{"formula": "CdWN2", "sg": "P63mc", "xc": "hybrid DFT (HSE06)", "unit cell volume (Z = 2) [Å³]": 94.58}
{"formula": "Ca₂AlCoO₅", "sg": "P1, no. 1", "xc": "DFT (r2SCAN)", "remark": "not the ground state", "unit cell volume [Å³]": 208.0, "number of atoms in the cell": 18}
{"formula": "Zn7Ga2", "sg": "P-31m", "xc": "DFT (r2SCAN)", "unit cell volume (9 atoms) [Å³]": 135.7, "volume per atom [Å³]": 15.08}
{"formula": "Tc₂MnB₃", "sg": "Pnma, no. 62", "xc": "DFT (r2SCAN)", "unit cell volume (Z = 4) [Å³]": 227.3}
{"formula": "Cs2BaSrI6", "sg": "R3", "xc": "r²SCAN+rVV10", "unit cell volume (hexagonal axes, 30 atoms) [Å³]": 1578}
{"formula": "PdHg", "sg": "P213", "xc": "SevenNet-l3i5 (machine-learned potential)", "unit cell volume [Å³]": 150.9, "number of formula units Z": 4}
{"formula": "Ni3Pt7", "sg": "R-3m", "xc": "DFT (r2SCAN)", "unit cell volume (hexagonal axes) [Å³]": 850.8, "number of formula units Z": 6}
{"formula": "Cs2Rb2OIBr", "sg": "I4mm", "xc": "DFT-PBEsol", "unit cell volume [Å³]": 559.0, "number of atoms in the cell": 14}
{"formula": "beta-Li₂SO₄", "sg": "P2₁/c, no. 14", "xc": "SevenNet-0 (machine-learned potential)", "unit cell volume (Z = 4) [Å³]": 345.3}
{"formula": "KNaCl₂", "sg": "Imma, no. 74", "xc": "r²SCAN+rVV10", "unit cell volume [Å³]": 839.0, "number of formula units Z": 8, "volume per atom [Å³]": 26.22}
{"formula": "KLi₂LaAs₂", "sg": "C2/m, no. 12", "xc": "PET-MAD-S 1.6 (machine-learned potential)", "unit cell volume [Å³]": 294.6, "number of formula units Z": 2}
{"formula": "RbAlH₄", "sg": "F4̄3m, no. 216", "xc": "DFT (r2SCAN)", "unit cell volume (24 atoms) [Å³]": 536.2}
{"formula": "Ti₂GeO₃", "sg": "P6̄m2, no. 187", "xc": "DFT-PBEsol", "unit cell volume [Å³]": 65.39, "number of atoms in the cell": 6}
{"formula": "Pt5CdSi", "sg": "P4/mmm", "xc": "hybrid DFT (HSE06)", "unit cell volume (7 atoms) [Å³]": 110.5}
{"formula": "CuAgIn₂Sn₂Se₈", "sg": "Imm2, no. 44", "xc": "PET-OMAD-S (machine-learned potential)", "unit cell volume (Z = 2) [Å³]": 689.1}
{"formula": "Y₂In", "sg": "P6₃/mmc, no. 194", "xc": "DFT-PBE", "unit cell volume (Z = 2) [Å³]": 171.2}